DFT results

Sr2La2O5 [Cmce]
functional: PBEsol
volume of the conventional unit cell: 558.7 Å³
number of formula units Z: 4

HIrSSe [R3m]
functional: HSE06
volume of the conventional unit cell (hexagonal axes, Z = 3): 222.7 Å³

C1 Si6 [R3m]
functional: PET-OMat-S (machine-learned potential)
volume of the conventional unit cell (hexagonal axes, 42 atoms): 731.0 Å³

O4 Ti1 Zr1 [P21/c]
functional: PET-OMat-S+D3(BJ) (machine-learned potential)
volume of the conventional unit cell: 139.8 Å³
number of formula units Z: 2
volume per atom: 11.65 Å³

Ag1 Au5 [P-62m]
functional: EAM (force field)
volume of the conventional unit cell: 101.6 Å³
number of atoms in the cell: 6

OsTe2 [Pa-3]
functional: r2SCAN
volume of the conventional unit cell (Z = 4): 267.2 Å³

ordered Ga2Sb0.5P1.5As [Cm]
functional: PBEsol
volume of the conventional unit cell: 454.1 Å³
number of atoms in the cell: 20

Cl3 Tl1 V1 [P63/mmc]
functional: r²SCANh
volume of the conventional unit cell (Z = 2): 253.2 Å³

Gd1 In2 Ni1 [Cmcm]
functional: r2SCAN
volume of the conventional unit cell: 334.1 Å³
number of formula units Z: 4

CoAu3Ta4 [P-3m1]
functional: PET-OMat-S (machine-learned potential)
volume of the conventional unit cell (Z = 1): 154.4 Å³

Ag1 Cu2 Pd3 [P-3m1]
functional: r2SCAN
volume of the conventional unit cell: 85.47 Å³
number of formula units Z: 1

Ag2 Au1 Sb1 [P3m1]
functional: RPBE
volume of the conventional unit cell (4 atoms): 84.65 Å³

zinc-blende AlP
functional: r²SCAN+D3(BJ)
volume of the conventional unit cell: 162.7 Å³
number of formula units Z: 4

quartz (SiO2) [P3221]
functional: non-SCC DFTB (tight binding)
volume of the conventional unit cell: 110.7 Å³
number of atoms in the cell: 9

In3NP2 [P3m1]
functional: PBEsol
volume of the conventional unit cell: 262.2 Å³
number of atoms in the cell: 12
volume per atom: 21.85 Å³

hexagonal ZnTe [P63mc]
functional: bond-order (force field)
volume of the conventional unit cell: 109.6 Å³
number of formula units Z: 2